Calculated properties

AuNi₂Y₃ (P4/mmm) / MACE-MPA-0 (machine-learned potential) / volume per atom: 21 Å^3/atom
Sn₂Ni₃CuSb (Cm), (010) surface plane, 9.9 Å film / HSE06 / calculated bandgap: 0.0 eV
TaHfCa₂P₄ (P2/m) / r²SCAN / maximum ρλ over the transport axes: 42.3 ×10⁻¹⁶ Ω m²
Fe2MnSn (I4mm) / r²SCAN / perceptual lightness L*: 78 / CIE a*: 0.00 / colour coordinate b*: 1 / colour coordinate C* (CIELAB): 1
Nb₂RbPS₁₀ (Pc) / r²SCAN / maximum phonon frequency: 641 cm-1 / highest zone-center longitudinal optical phonon frequency: 640 cm-1 / centroid of the phonon DOS: 253 cm-1 / θ_D (from mean phonon frequency): 486 K / maximum phonon gap width Δω_max: 97 cm-1 / E_ZPE: 47.1 meV atom⁻¹
PaRbBr₅ (C2/c) / r2SCAN+rVV10 / principal component of the electric field gradient at the rubidium site: -2.32 ×10²¹ V/m² / η of the EFG at Rb: 0.41 / Rb quadrupolar coupling magnitude: 7.48 MHz / maximum rubidium nuclear quadrupole resonance (NQR) frequency: 3.84 MHz
YIrSi3 (I4mm), holes / r2SCAN with spin–orbit coupling (remark: The undoped crystal's own electrons and holes change the coefficient by 10 μV/K or more up to 10²¹ per cm³ at 300 K, up to 10²¹ at 600 K and up to 10²¹ at 900 K, and the second set's often at heavier doping and lower temperature too. Those values hang on the overlap, and on giving electrons and holes the same relaxation time. HSE06 gives these bands no gap) / thermopower at 900 K for a doping level of 1e+18 cm⁻³: 4 uV/K / thermopower at 900 K for a doping level of 1e+19 cm⁻³: 4 uV/K / thermopower at 900 K for a doping level of 1e+20 cm⁻³: 4 uV/K / thermopower at 900 K for a doping level of 1e+21 cm⁻³: 5 uV/K
SnCuTb₃S₇ (P6₃), small hole polaron / r²SCAN / polaron binding energy: 0.15 eV / energy level above the valence band maximum: 0.52 eV / lattice deformation energy: 0.37 eV / migration barrier: 0.08 eV
BeZnS2 (I-42d), (110) surface, 7.2 Å film / r2SCAN+D3(BJ) / calculated bandgap: 3.8 eV
In₂Ti₂N (R-3m) / r²SCAN / bulk modulus: 113 GPa
Mo₄Ca₃Ba₉N₁₆ (P2₁) / r²SCAN / shortest Mo–N bond length: 1.85 Å / shortest Ca–N bond length: 2.40 Å / shortest Ba–N bond length: 2.59 Å
HgS (P6₃/m) / r2SCAN+rVV10 / principal component of the electric field gradient at the sulfur site: -6.65 ×10²¹ V/m² / η of the EFG at S: 0.49 / S quadrupolar coupling magnitude: 11.2 MHz / maximum sulfur nuclear quadrupole resonance (NQR) frequency: 5.80 MHz
Ga₃Ir₂Y (Cmcm) / r²SCAN / shortest Ir–Ga bond length: 2.49 Å / shortest Y–Ga bond length: 2.99 Å
PtN2 (Pa-3) / r²SCAN / n-type DOS effective mass: 4.0 m₀ / N_c at room temperature: 2e+20 per cm³ / E_CB2 − E_CB1: 0.00 eV / effective mass of a hole (m*_h): 0.31 m₀ / effective hole mass for density of states calculations: 1.9 m₀ / effective valence band density of states (300 K): 6.8e+19 per cm³
K₄SiGeP₄ (I222) / LDA / frequency of the lowest Γ-point optical mode (negative values denote imaginary frequencies): 76.47 cm-1
amorphous Si78Mg22 oxynitride with 78% N / r2SCAN+rVV10 (remark: a learned potential made the glass) / minimum thermal conductivity κ_min at room temperature from the Cahill model: 1.5 W m⁻¹ K⁻¹ / κ_min (Cahill-Pohl, high-T limit): 2.2 W m⁻¹ K⁻¹ / longitudinal sound velocity: 9.12 km/s / transverse sound speed c_T: 5.29 km/s
Fm-3m Rb₂TeCl₆(100) covered by Pnma Cd₂GeAs₄(001) / r2SCAN+rVV10 / W_sep: 0.342 J/m^2 / minimum interfacial distance: 2.93 Å / potential step due to the interface dipole: 1.53 eV
Rb3TiF7 (P4/mbm) / r²SCAN / electronic contribution to the dielectric constant: 2.19 / ε_ionic: 7.60 / refractive index (RI): 1.48 / birefringence Δn: 0.015 / sub-bandgap reflectance: 0.037 / electronic polarizability volume: 13.2 Å³ per formula unit
Al₆CuAg₃ (P-3m1) / PBEsol / volume per atom: 16 Å^3/atom
COTe (R3m) / r2SCAN+D3(BJ) / reciprocal of the direction-averaged inverse hole effective mass: 1.518 m₀ / isotropic shear modulus μ (Hill approximation): 4.07 GPa / Young's modulus (Voigt–Reuss–Hill average): 10.06 GPa / elastic stiffness c11: 9.59 GPa / elastic stiffness c12: 3.19 GPa
GeTe3 (P4/mmm) / r²SCAN (remark: doubtful) / density of electronic states g(E) within roughly 0.2 eV on either side of the Fermi level: 0.377 states/eV per atom / average Fermi velocity: 11.27 10⁵ m/s
Mg₂Hg₂Se₃Te (P-4m2) / HSE06 / a-axis length: 4.390 Å / lattice constant c: 12.14 Å / crystal density: 5.781 g/cm^3 / average nearest-neighbor distance: 2.644 Å / shortest Hg–neighbor distance in the first coordination shell: 2.689 Å / largest Hg–ligand distance in the first coordination shell: 2.802 Å
CrIn₃Cl₆ (R-3c) / r2SCAN+U+rVV10 shifted to the HSE06 gap / n(E ⊥ c) at 589 nm: 2.51 / refractive index along the c axis at 589 nm: 2.45
Pt₂Fe (P-62m) / r²SCAN / bandgap calculated with spin–orbit coupling (SOC): 0.00 eV